compound & space group & case & theory & remark & result \\
\hline
Ni$_{2}$O$_{6}$SbSc & R3 & - & PBEsol+U & - & effective e$_{33}$ along the optimum direction 0.45 C/m²; maximum longitudinal piezoelectric strain coefficient 2.5 pC/N; max. piezo charge constant d (shear mode) 4.9 pC/N; magnitude of d$_{h}$ 0.4 pC/N; maximum longitudinal piezoelectric voltage coefficient g$_{33}$* 21.7 mV m/N; highest electromechanical coupling constant K² (thickness mode) 0.6 % \\
Ag$_{2}$Cr$_{2}$GeS$_{6}$ & C2/m & at 300 K & r2SCAN & - & cutoff frequency for 50% of the phonon heat transport in 100 nm grains 93 cm⁻¹; cutoff frequency for 90% of the phonon heat transport in 100 nm grains 180 cm⁻¹ \\
La$_{4}$N$_{2}$SSe$_{2}$ & C2/m & n-type carriers & HSE06 with spin–orbit coupling & - & Seebeck coefficient (1e+18 cm⁻³ doping, 600 K) -630 uV/K; Seebeck coefficient (1e+19 cm⁻³ doping, 600 K) -432 uV/K; Seebeck coefficient (1e+20 cm⁻³ doping, 600 K) -235 uV/K; Seebeck coefficient (1e+21 cm⁻³ doping, 600 K) -64 uV/K \\
SnTaZr & P4/nmm & Mössbauer hyperfine parameters of 119Sn & r2SCAN & - & Sn Mössbauer isomer shift with respect to CaSnO$_{3}$ or SnO$_{2}$ 1.59 mm/s; tin quadrupole splitting Δ 0.34 mm/s; Sn-site V$_{zz}$ -4.06 ×10²¹ V/m²; electric field gradient asymmetry η at the tin nucleus 0.00 \\
cuprous oxide (110)/zinc telluride (110) & - & - & r²SCAN+rVV10 & - & closest atomic contact across the interface 1.98 angstrom; interface dipole (ID) -0.27 eV \\
MgO$_{4}$Ti$_{2}$ & R3m & N$_{O}$ (site 4 of 4), 1 in 16 & HSE06 & doubtful: the cells may differ in a second way, such as a distortion that only some of them made, so their differences needn't come from the stated change & electronic DOS in a window of about ±0.4 eV centered on the Fermi energy 0.171 states/eV per atom \\
Ba$_{2}$C$_{3}$ & C2/m & - & HSE06 & - & calculated E$_{g}$ (direct) 0.77 eV; calculated SOC-corrected band gap 0.77 eV \\
YCuOTe & P4/nmm & (101) surface, ending in Y over CuO, from the bulk band edges & HSE06 & - & surface EA 1.46 eV \\
Ag$_{4}$PoSe & Amm2 & - & r2SCAN & - & N_4d(E$_{F}$) of Ag in states/(eV·Ag atom) 0.004; N_6p(E$_{F}$) of Po in states/(eV·Po atom) 0.030; N_4p(E$_{F}$) of Se in states/(eV·Se atom) 0.027 \\
Cl$_{5}$Na$_{2}$Tl & Cmcm & - & r²SCAN+rVV10 & - & E$_{hull}$ 42 meV per atom; cohesive energy (E$_{coh}$) 2.90 eV per atom; theoretical density 3.10 g/cm^3; DFT+SOC formation energy -1.490 eV per atom \\
half-Heusler ErNiSb & F-43m & at 300 K & r2SCAN & - & 50% thermal conductivity accumulation frequency 69 cm⁻¹; 90% thermal conductivity accumulation frequency 146 cm⁻¹ \\
AlIrO$_{6}$Sn & P$\bar{3}$1c & - & r²SCAN shifted to the HSE06 gap & - & ordinary-ray index of refraction at a wavelength of 589 nm 0.14; index of refraction along c at a wavelength of 589 nm 0.78 \\